First-principles data

Q: What does DFT-r2SCAN give for Co4La2SbAs3 (space group Amm2)?
A: The mean Sb–neighbor distance (4 nearest neighbors) is 2.500 angstrom.